rock salt BaO / PBE+D3(BJ) / volume of the conventional unit cell (8 atoms) 175.3 Å³ / volume per atom 21.91 Å³
Cs2ZnSi in Cmcm / HSE06 hybrid DFT / volume of the conventional unit cell 621.8 Å³ / number of formula units Z 4
ilmenite-type MnGeO3 in R-3 / r2SCAN+U / volume of the conventional unit cell (hexagonal axes, Z = 6) 314.1 Å³
Ta3Ir2PtAl2Sb in I-4m2 / r2SCAN meta-GGA / volume of the conventional unit cell 337.0 Å³ / number of atoms in the cell 18
B2NSb in P-6m2 / r2SCAN+rVV10 / volume of the conventional unit cell 62.50 Å³ / number of atoms in the cell 4 / volume per atom 15.62 Å³
K2CrTcO6 in Fm-3m / r2SCAN+U / volume of the conventional unit cell 459.2 Å³ / number of atoms in the cell 40 / volume per atom 11.48 Å³
anti-Ruddlesden-Popper Ba4Sb2O / r2SCAN+rVV10 / volume of the conventional unit cell (14 atoms) 502.2 Å³
CaCuScSeS2 in Cmcm / r2SCAN meta-GGA / volume of the conventional unit cell 484.1 Å³ / number of atoms in the cell 24
LaLuO3 in R-3 / GAM / volume of the conventional unit cell (hexagonal axes) 487.6 Å³ / number of atoms in the cell 30 / volume per atom 16.25 Å³
CsSrSmCl6 in P-31c / r2SCAN+rVV10 / volume of the conventional unit cell (Z = 2) 664.7 Å³ / volume per atom 36.93 Å³
HfAg in P4/nmm / DFT (PBEsol) / volume of the conventional unit cell (4 atoms) 75.33 Å³
LaSI in Pnma / DFT (PBE) / volume of the conventional unit cell 353.4 Å³ / number of formula units Z 4
MgHfO3 in R-3 / MACE-MPA-0 (machine-learned potential) / volume of the conventional unit cell (hexagonal axes, 30 atoms) 354.2 Å³
NbMoC2 in P63/mmc / PET-OMat-S (machine-learned potential) / volume of the conventional unit cell 89.02 Å³ / number of atoms in the cell 8
Tl5Te2Cl in I4/mcm / r2SCAN+rVV10 / volume of the conventional unit cell 1025 Å³ / number of formula units Z 4
Zn2Al3GaTe8 in C2 / r2SCAN meta-GGA / volume of the conventional unit cell 867.8 Å³ / number of formula units Z 2
Ta2PdS6 in C2/m / r2SCAN+D3(BJ) / volume of the conventional unit cell (Z = 2) 348.7 Å³
Tl2SnF6 in P-3m1 / r2SCAN meta-GGA / volume of the conventional unit cell 151.7 Å³ / number of atoms in the cell 9
InAl5SbAs5 in Pmm2 / MACE-MPA-0 (machine-learned potential) / volume of the conventional unit cell (12 atoms) 301.9 Å³ / volume per atom 25.16 Å³
BeGa2Te4 in I-4 / PET-OMat-S (machine-learned potential) / volume of the conventional unit cell 412.7 Å³ / number of atoms in the cell 14
Ru2NiSi6 in Immm / DFT-LDA / volume of the conventional unit cell 248.6 Å³ / number of formula units Z 2
Ga3AlAs4 in Pmm2 / DFT (PBEsol) / volume of the conventional unit cell 184.1 Å³ / number of atoms in the cell 8
Ge3HfF10 in Pmmm / SevenNet-0 (machine-learned potential) / volume of the conventional unit cell 172.6 Å³ / number of formula units Z 1
Hf4NbRu5 in P4/mmm / r2SCAN meta-GGA / volume of the conventional unit cell 166.1 Å³ / number of formula units Z 1